First-principles data

Crystal, Symmetry, System, Theory, Remark, Average electron effective mass [mₑ]
LiZnBO₃, "P-1, No. 2", -, optPBE-vdW, -, 0.54
strontium nitride fluoride (Sr₂NF), "Fd-3m, No. 227", -, r²SCAN, -, 0.42
ZnBeO₂, "I-42d, No. 122", -, "r2SCAN, without spin-orbit coupling, over all directions", -, 0.39
CsCdAsS₃, "P2₁/c, No. 14", -, r2SCAN+rVV10, -, 2.00
Rb₂CaThTe₄, "P2/m, No. 10", -, r2SCAN+rVV10, -, 0.75
C9H11ClCu2O10, Cmcm, -, r2SCAN+rVV10, -, 12.00
Ag₂InAsSe₄, "P1, No. 1", -, r2SCAN+rVV10, -, 0.39
germanium(IV) oxide (GeO₂), "P1, No. 1", -, r²SCAN, -, 0.48
KRaCl₃, "R-3, No. 148", -, r2SCAN+rVV10, -, 0.48
CrNb₂O₆, "C2/m, No. 12", -, r2SCAN+U, -, 2.80
Ga₂Ge₂TeS, "P2/m, No. 10", -, r2SCAN+rVV10, doubtful, 0.14
C₁₇H₁₈N₂O₃, "P-1, No. 2", -, r2SCAN+rVV10, -, 7.60
ordered Cs₀.₇₅Rb₀.₂₅Cl, "Cmmm, No. 65", -, r2SCAN+rVV10, -, 0.43
C₂₀H₁₈N₈NiS₄, "P-1, No. 2", -, r2SCAN+rVV10, -, 5.70
MgPbSeS, "I4₁md, No. 109", -, HSE06, -, 0.20
La₂Hf₂O₅Se₂, "I4/mmm, No. 139", -0.75% biaxial strain parallel to (001), r²SCAN, -, 0.58
CaMoF₆, "C2/m, No. 12", -, r2SCAN+U, -, 6.10
Sn₃CdSSe₃, "R3m, No. 160", -, r²SCAN, doubtful: the gap is so narrow that the bands may be inverted, 0.24
TbYH2I4, P-6m2, -, r2SCAN+rVV10, -, 0.84
Ga₄GeSe₇, "Pc, No. 7", -, r2SCAN+rVV10, -, 0.30
NaHgBrF₂, "P2₁/m, No. 11", -, r2SCAN+rVV10, -, 0.49
C₈H₄N₂, "Pmn2₁, No. 31", -, r2SCAN+rVV10, -, 2.30
TiBrCl, "Pmn2₁, No. 31", -, r2SCAN+U+rVV10, -, 8.00
LiTaPtZn, "F-43m, No. 216", -, LDA (VWN), -, 0.32